DFT (r2SCAN) predicts that FeTa3N6 (Pcca) has a density of 9.93 g/cm³, an energy above competing phases of 116 meV/atom and a cohesive energy of 6.66 eV/atom.
optPBE-vdW gives MnAu2 (C2/m) (in the MnPd2 lattice) a net magnetic moment of 0.00 μB per atom. Measurements on unstrained MnAu2 (tetragonal, I4/mmm) find a saturation moment per atom of 1.16 μB (in a saturating field, field-induced ferromagnetic state, extrapolated to infinite field and 0 K, magnetization).
DFT (r2SCAN) predicts that Mg2Au3Zn2 (Cmmm) has an absorption of a small sphere in water (400 to 700 nm) of 11 μm²/μm³ and an absorption of a small sphere in water (700 to 1350 nm) of 2.4 μm²/μm³.
the RPA on formation and cohesion (on r2SCAN's orbitals) predicts that BiInO4 (Cmmm) (remark: from fcc In) has a formation energy by the RPA of -1.29 eV per atom.
r2SCAN on a learned potential's paths predicts that V_O migration in ScAlO3 perovskite (ion charge: -2, path: the easiest) has a migration barrier of 0.88 eV.
DFT (r2SCAN) predicts that YAuZnGa2 (I-4m2) has a bulk modulus of 99 GPa.
r2SCAN+rVV10 with HSE06 band edges gives P4/mmm CoPt(001) on P-4m2 Si3Ge(110) [diamond structure (100)] (remark: this method failed a lab check: a barrier's change between two metals on one substrate) an electron barrier of 0.22 eV and a hole barrier of 0.60 eV.
DFT (r2SCAN) predicts that ThPSe (P4/nmm) has a unscreened plasma energy of free electrons of 4.77 eV, a least unscreened plasma energy over polarisations of 0.92 eV, a lowest plasmon of 17.32 eV, a sunlight absorbed by an opaque piece of 54 %, a daylight through a 10 nm film of 62 % and a width of hyperbolic range of 1.11 eV.
r2SCAN+rVV10 gives TiN (100) with a V6Si5 (110) overlayer a work of separation of 2.14 J/m², a shortest distance across of 1.87 Å and a contact potential of 2.12 eV.
DFT (r2SCAN) predicts that the Nb–S complex (Nb_Hf–S_O) in m-HfO2 (remark: Nb_Hf–S_O(+7) may not be converged; the host may rearrange around S_O(+6); S_O(+6) may not be converged; a level of Nb_Hf–S_O may be missing) has a binding energy (positive if they attract) (Nb_Hf(+1) + S_O(+6) → Nb_Hf–S_O(+7)) of -1.31 eV.
HISS+SOC predicts that Cu3Au-type VIr3 (at p = 2 GPa) has a density of states within about 0.2 eV of the Fermi level of 0.307 states/eV per atom, a mean Fermi velocity of 6.678 10⁵ m/s, a shear modulus (Hill average) of 268.3 GPa, a Young's modulus (Hill average) of 655.3 GPa, an elastic constant C11 of 661.5 GPa and an elastic constant C12 of 257.4 GPa.
hybrid DFT (HSE06) gives TiV7O12 (P1) a sizes of the largest moments within atomic spheres (V) of 1.82 μB.
r2SCAN with HSE06 band edges predicts that F on O's site in LiHo3Ge2O8F2 (C2/c) (site 8f at 0.23 0.41 0.67) has an emission width at 300 K (hole capture at charge -1) of 0.80 eV.
DFT (r2SCAN) predicts that La2MgSi2 (P4/mbm) has a volume of 25.5 Å³ per atom.
r2SCAN shifted to the HSE06 gap gives Cu2C2N3H2Br2 (C2/c) a refractive index at long wavelengths of 2.38, an electronic permittivity of 5.64, a birefringence at long wavelengths of 1.014, a birefringence at 589 nm of 1.555, an onset of direct absorption at 1 per μm of 1.71 eV and a calculated onset above band gap of 0.06 eV.
r2SCAN+rVV10 predicts that C3H12BN (P21/c) has an elastic constant (C46) of -1.4 GPa.
DFT (r2SCAN) predicts that CaIn (Cmmm) has a mean Bader charge (Ca) of 1.30 e and a mean Bader charge (In) of -1.30 e.
HSE06 + spin-orbit coupling gives holes in the valence band of RbH2PO2 (Pnma) (remark: The holes are so heavy that they may hop rather than move in bands, which the calculation assumes) a Seebeck coefficient at 600 K (doping 1e+18 per cm³) of 805 μV/K, a Seebeck coefficient at 600 K (doping 1e+19 per cm³) of 606 μV/K, a Seebeck coefficient at 600 K (doping 1e+20 per cm³) of 407 μV/K and a Seebeck coefficient at 600 K (doping 1e+21 per cm³) of 204 μV/K.
r2SCAN with HSE06 band edges predicts that a Co-on-Mg substitution (Co_Mg) in Mg5ZnO6 (C2/m) (Wyckoff position 2a (0, 0, 0)) (remark: further charges may be stable) has an emission width at 300 K (hole capture at charge -1) of 0.73 eV.
DFT (r2SCAN) gives AgCo2Te4 (Fd-3m) a formation energy of -0.14 eV per atom.
hybrid DFT (HSE06) predicts that Al on Ga's site next to Al on Zn's site in InGaZnO4 (P2/m) (an ordered alloy) has a net spin moment (charge +1) of 0 μB.
DFT (r2SCAN) gives Pd6InBi (P4/mmm) a reflectance (450 nm) of 65 %, a reflectance (550 nm) of 66 %, a reflectance (633 nm) of 66 % and a reflectance (650 nm) of 65 %.
HSE06 + spin-orbit coupling predicts that Pt2NiGe (Fmmm) has a undoped Seebeck coefficient (300 K) of 20 μV/K, a undoped Seebeck coefficient (600 K) of 29 μV/K and a undoped Seebeck coefficient (900 K) of 22 μV/K.
hybrid DFT (HSE06) predicts that LiScPaSe4 (Imma) has a calculated least direct gap of 1.74 eV.